DFT results

Ru₂CuAl₃ (Cmmm, orthorhombic), at p = 5 GPa by hybrid DFT (HSE06) → lowest zone-centre optic mode frequency (negative when imaginary) 155.0 cm-1